DFT results

formula; space group; theory; result
BaGeF; R-3m; r2SCAN; "unit cell volume (hexagonal axes) 430.6 Å³; number of formula units Z 6; volume per atom 23.92 Å³"
RhCuBe₂; Fm3̄m, cubic; PBEsol; "unit cell volume 158.6 Å³; number of formula units Z 4"
KCd4P3; R-3m; HSE06; unit cell volume (hexagonal axes, Z = 3) 594.0 Å³
GaBi (gallium bismide); Fmmm, orthorhombic; r2SCAN+rVV10; unit cell volume (16 atoms) 411.4 Å³
In5N4; R-3m; vdW-DF3-opt1; "unit cell volume (hexagonal axes, Z = 3) 381.9 Å³; volume per atom 14.15 Å³"
CsAcSeS; P2/m; PET-OMat-S (machine-learned potential); "unit cell volume 300.2 Å³; number of atoms in the cell 8"
Cs₂CdSiSe₄; Fddd, orthorhombic; r2SCAN+rVV10; "unit cell volume 2209 Å³; number of formula units Z 8; volume per atom 34.51 Å³"
oxide argyrodite Li₆PO₅Br; -; vdW-DF; "unit cell volume 612.8 Å³; number of atoms in the cell 52"